First-principles data

Crystal  Symmetry  Method  Result
Ca2Sb  I4/mmm  HSE06 with spin-orbit coupling  SOC-included electronic gap at the HSE06 level 0.43 eV; E_inv (HSE06, negative for inverted bands) 0.60 eV; HSE06 topological band gap 0.00 eV
Ba3GeTeF5  P-3m1  HSE06 with spin-orbit coupling  SOC-included electronic gap at the HSE06 level 0.30 eV; HSE06 topological band gap 0.30 eV